First-principles data

## Hf3SiO8 (space group P-43m), electrons
r²SCAN + SOC results
highest power factor over relaxation time (300 K): 11 ×10¹⁰ W/(m K² s)
highest power factor over relaxation time (600 K): 26 ×10¹⁰ W/(m K² s)
highest power factor over relaxation time (900 K): 33 ×10¹⁰ W/(m K² s)

## Ti2TeSe6 (space group C2/m), holes
r²SCAN + SOC results
remark: The undoped crystal's own electrons and holes change the coefficient by 10 μV/K or more up to 10¹⁹ per cm³ at 300 K, up to 10²⁰ at 600 K and up to 10²⁰ at 900 K, and the second set's often at heavier doping and lower temperature too. Those values hang on the gap, and on giving electrons and holes the same relaxation time. r2SCAN usually makes a gap too narrow. HSE06 gives these bands a gap of 0.38 eV
highest power factor over relaxation time (300 K): 3.5 ×10¹⁰ W/(m K² s)
highest power factor over relaxation time (600 K): 10 ×10¹⁰ W/(m K² s)
highest power factor over relaxation time (900 K): 20 ×10¹⁰ W/(m K² s)

## cesium phosphide (Cs2P3) (space group Fmmm, #69), holes
r²SCAN + SOC results
remark: The undoped crystal's own electrons and holes change the coefficient by 10 μV/K or more up to 10¹⁸ per cm³ at 900 K, and the second set's often at heavier doping and lower temperature too. Those values hang on the gap, and on giving electrons and holes the same relaxation time. r2SCAN usually makes a gap too narrow. HSE06 gives these bands a gap of 1.37 eV
highest power factor over relaxation time (300 K): 4.3 ×10¹⁰ W/(m K² s)
highest power factor over relaxation time (600 K): 12 ×10¹⁰ W/(m K² s)
highest power factor over relaxation time (900 K): 18 ×10¹⁰ W/(m K² s)

## CaIn2P2 (space group R-3m), electrons
HSE06 + SOC results
highest power factor over relaxation time (300 K): 18 ×10¹⁰ W/(m K² s)
highest power factor over relaxation time (600 K): 50 ×10¹⁰ W/(m K² s)
highest power factor over relaxation time (900 K): 85 ×10¹⁰ W/(m K² s)

## BiTeSe (space group C2/m, #12), holes
HSE06 + SOC results
highest power factor over relaxation time (with a coefficient of at least 100 microvolt per K, 300 K): 15 ×10¹⁰ W/(m K² s)

## yttrium silver gold oxide (Y2AgAuO4) (space group P-6m2, #187), mobile electrons
r²SCAN + SOC results
highest power factor over relaxation time (300 K): 3.8 ×10¹⁰ W/(m K² s)
highest power factor over relaxation time (600 K): 7.9 ×10¹⁰ W/(m K² s)
highest power factor over relaxation time (900 K): 12 ×10¹⁰ W/(m K² s)

## NaCl (table salt), holes
HSE06 + SOC results
highest power factor over relaxation time (300 K): 14 ×10¹⁰ W/(m K² s)
highest power factor over relaxation time (600 K): 42 ×10¹⁰ W/(m K² s)
highest power factor over relaxation time (900 K): 63 ×10¹⁰ W/(m K² s)

## AlPS4 (aluminum thiophosphate) (space group P-42c, #112), mobile electrons
r²SCAN + SOC results
highest power factor over relaxation time (300 K): 4.7 ×10¹⁰ W/(m K² s)
highest power factor over relaxation time (600 K): 11 ×10¹⁰ W/(m K² s)
highest power factor over relaxation time (900 K): 15 ×10¹⁰ W/(m K² s)

## ordered ZnSn0.5Si0.5P2 (space group I-4, #82), mobile electrons
HSE06 + SOC results
highest power factor over relaxation time (with a coefficient of at least 100 microvolt per K, 300 K): 5.6 ×10¹⁰ W/(m K² s)
highest power factor over relaxation time (with a coefficient of at least 100 microvolt per K, 600 K): 42 ×10¹⁰ W/(m K² s)

## SiO2 (space group P21/c), electrons
r²SCAN + SOC results
highest power factor over relaxation time (300 K): 3.1 ×10¹⁰ W/(m K² s)
highest power factor over relaxation time (600 K): 8.6 ×10¹⁰ W/(m K² s)
highest power factor over relaxation time (900 K): 16 ×10¹⁰ W/(m K² s)

## copper hafnium telluride (Cu4HfTe4) (space group I-42m, #121), mobile electrons
r²SCAN + SOC results
remark: The undoped crystal's own electrons and holes change the coefficient by 10 μV/K or more up to 10¹⁸ per cm³ at 900 K, and the second set's often at heavier doping and lower temperature too. Those values hang on the gap, and on giving electrons and holes the same relaxation time. r2SCAN usually makes a gap too narrow. HSE06 gives these bands a gap of 1.88 eV
highest power factor over relaxation time (300 K): 11 ×10¹⁰ W/(m K² s)
highest power factor over relaxation time (600 K): 26 ×10¹⁰ W/(m K² s)
highest power factor over relaxation time (900 K): 40 ×10¹⁰ W/(m K² s)

## CaYCuSeS2 (space group Cmcm, #63), mobile electrons
HSE06 + SOC results
highest power factor over relaxation time (300 K): 4.7 ×10¹⁰ W/(m K² s)
highest power factor over relaxation time (600 K): 13 ×10¹⁰ W/(m K² s)
highest power factor over relaxation time (900 K): 23 ×10¹⁰ W/(m K² s)

## strontium magnesium tungsten nitride (Sr2MgWN4) (space group Pmmn, #59), holes
r²SCAN + SOC results
highest power factor over relaxation time (300 K): 20 ×10¹⁰ W/(m K² s)
highest power factor over relaxation time (600 K): 40 ×10¹⁰ W/(m K² s)
highest power factor over relaxation time (900 K): 48 ×10¹⁰ W/(m K² s)

## magnesium niobium oxide (Mg3Nb2O8) (space group Cmce, #64), mobile electrons
r²SCAN + SOC results
highest power factor over relaxation time (300 K): 8.0 ×10¹⁰ W/(m K² s)
highest power factor over relaxation time (600 K): 12 ×10¹⁰ W/(m K² s)
highest power factor over relaxation time (900 K): 12 ×10¹⁰ W/(m K² s)

## LiSr2SiO4F (space group P21/m), electrons
r²SCAN + SOC results
highest power factor over relaxation time (300 K): 2.9 ×10¹⁰ W/(m K² s)
highest power factor over relaxation time (600 K): 7.9 ×10¹⁰ W/(m K² s)
highest power factor over relaxation time (900 K): 14 ×10¹⁰ W/(m K² s)

## aluminum tin selenide (AlSnSe2) (space group I4/mcm, #140), mobile electrons
r²SCAN + SOC results
remark: The undoped crystal's own electrons and holes change the coefficient by 10 μV/K or more up to 10²¹ per cm³ at 300 K, up to 10²¹ at 600 K and up to 10²¹ at 900 K, and the second set's often at heavier doping and lower temperature too. Those values hang on the overlap, and on giving electrons and holes the same relaxation time. r2SCAN can close a real gap. HSE06 gives these bands no gap
highest power factor over relaxation time (300 K): 0.75 ×10¹⁰ W/(m K² s)
highest power factor over relaxation time (600 K): 1.1 ×10¹⁰ W/(m K² s)
highest power factor over relaxation time (900 K): 1.7 ×10¹⁰ W/(m K² s)

## zinc-blende InP (space group F-43m), electrons
r²SCAN + SOC results
highest power factor over relaxation time (300 K): 1.1 ×10¹⁰ W/(m K² s)
highest power factor over relaxation time (600 K): 3.0 ×10¹⁰ W/(m K² s)
highest power factor over relaxation time (900 K): 8.6 ×10¹⁰ W/(m K² s)

## LiScO2 (lithium scandate) (space group I4_1/amd, #141), mobile electrons
r²SCAN + SOC results
highest power factor over relaxation time (300 K): 7.1 ×10¹⁰ W/(m K² s)
highest power factor over relaxation time (600 K): 24 ×10¹⁰ W/(m K² s)
highest power factor over relaxation time (900 K): 47 ×10¹⁰ W/(m K² s)

## Bi2GeSe4 (space group R-3m, #166), mobile electrons
HSE06 + SOC results
highest power factor over relaxation time (with a coefficient of at least 100 microvolt per K, 600 K): 5.3 ×10¹⁰ W/(m K² s)

## intermetallic NaIn (space group Fd-3m, #227), holes
r²SCAN + SOC results
remark: The undoped crystal's own electrons and holes change the coefficient by 10 μV/K or more up to 10²¹ per cm³ at 300 K, up to 10²¹ at 600 K and up to 10²¹ at 900 K, and the second set's often at heavier doping and lower temperature too. Those values, of which some even have their sign reversed, hang on the overlap, and on giving electrons and holes the same relaxation time. r2SCAN can close a real gap. HSE06 gives these bands no gap
highest power factor over relaxation time (300 K): 0.65 ×10¹⁰ W/(m K² s)
highest power factor over relaxation time (600 K): 1.9 ×10¹⁰ W/(m K² s)
highest power factor over relaxation time (900 K): 2.3 ×10¹⁰ W/(m K² s)

## AlVO4 (aluminium vanadate) (space group Cmcm, #63), mobile electrons
r²SCAN + SOC results
highest power factor over relaxation time (300 K): 29 ×10¹⁰ W/(m K² s)
highest power factor over relaxation time (600 K): 34 ×10¹⁰ W/(m K² s)
highest power factor over relaxation time (900 K): 30 ×10¹⁰ W/(m K² s)

## calcium zinc arsenide (CaZn2As2) (space group P-3m1, #164), holes
r²SCAN + SOC results
remark: The undoped crystal's own electrons and holes change the coefficient by 10 μV/K or more up to 10¹⁸ per cm³ at 900 K, and the second set's often at heavier doping and lower temperature too. Those values hang on the gap, and on giving electrons and holes the same relaxation time. r2SCAN usually makes a gap too narrow. HSE06 gives these bands a gap of 1.18 eV
highest power factor over relaxation time (300 K): 4.8 ×10¹⁰ W/(m K² s)
highest power factor over relaxation time (600 K): 17 ×10¹⁰ W/(m K² s)
highest power factor over relaxation time (900 K): 34 ×10¹⁰ W/(m K² s)

## γ-calcium sulphate (space group P6_422, #181), mobile electrons
r²SCAN + SOC results
highest power factor over relaxation time (300 K): 3.3 ×10¹⁰ W/(m K² s)
highest power factor over relaxation time (600 K): 9.0 ×10¹⁰ W/(m K² s)
highest power factor over relaxation time (900 K): 16 ×10¹⁰ W/(m K² s)

## ullmannite-type IrSbSe (space group P213), holes
HSE06 + SOC results
highest power factor over relaxation time (300 K): 16 ×10¹⁰ W/(m K² s)
highest power factor over relaxation time (600 K): 43 ×10¹⁰ W/(m K² s)
highest power factor over relaxation time (900 K): 61 ×10¹⁰ W/(m K² s)

## KPO3NH3 (space group P21/c), electrons
HSE06 + SOC results
highest power factor over relaxation time (300 K): 3.1 ×10¹⁰ W/(m K² s)
highest power factor over relaxation time (600 K): 8.7 ×10¹⁰ W/(m K² s)
highest power factor over relaxation time (900 K): 16 ×10¹⁰ W/(m K² s)

## Sr5Bi2O2 (space group P4/mmm), holes
HSE06 + SOC results
highest power factor over relaxation time (300 K): 3.4 ×10¹⁰ W/(m K² s)
highest power factor over relaxation time (600 K): 11 ×10¹⁰ W/(m K² s)
highest power factor over relaxation time (900 K): 19 ×10¹⁰ W/(m K² s)

## CrN2 (space group P-6m2), holes
HSE06 + SOC results
highest power factor over relaxation time (300 K): 4.4 ×10¹⁰ W/(m K² s)
highest power factor over relaxation time (600 K): 14 ×10¹⁰ W/(m K² s)
highest power factor over relaxation time (900 K): 29 ×10¹⁰ W/(m K² s)

## BiSiSe3 (space group R-3, #148), holes
HSE06 + SOC results
highest power factor over relaxation time (with a coefficient of at least 100 microvolt per K, 600 K): 11 ×10¹⁰ W/(m K² s)

## barium aluminum niobium oxide (BaAlNbO5) (space group C2/c, #15), mobile electrons
r²SCAN + SOC results
highest power factor over relaxation time (300 K): 25 ×10¹⁰ W/(m K² s)
highest power factor over relaxation time (600 K): 48 ×10¹⁰ W/(m K² s)
highest power factor over relaxation time (900 K): 64 ×10¹⁰ W/(m K² s)

## ordered Mg0.25Hg0.75S (space group P-43m, #215), holes
HSE06 + SOC results
highest power factor over relaxation time (300 K): 18 ×10¹⁰ W/(m K² s)
highest power factor over relaxation time (600 K): 49 ×10¹⁰ W/(m K² s)
highest power factor over relaxation time (900 K): 80 ×10¹⁰ W/(m K² s)

## ZnGaAlTeSe3 (space group P1, #1), mobile electrons
r²SCAN + SOC results
highest power factor over relaxation time (300 K): 7.1 ×10¹⁰ W/(m K² s)
highest power factor over relaxation time (600 K): 24 ×10¹⁰ W/(m K² s)
highest power factor over relaxation time (900 K): 45 ×10¹⁰ W/(m K² s)

## Ca2InN (space group Cmcm), holes
r²SCAN + SOC results
remark: The undoped crystal's own electrons and holes change the coefficient by 10 μV/K or more up to 10²¹ per cm³ at 300 K, up to 10²¹ at 600 K and up to 10²¹ at 900 K, and the second set's often at heavier doping and lower temperature too. Those values hang on the overlap, and on giving electrons and holes the same relaxation time. r2SCAN can close a real gap. HSE06 gives these bands no gap
highest power factor over relaxation time (300 K): 2.2 ×10¹⁰ W/(m K² s)
highest power factor over relaxation time (600 K): 2.8 ×10¹⁰ W/(m K² s)
highest power factor over relaxation time (900 K): 1.8 ×10¹⁰ W/(m K² s)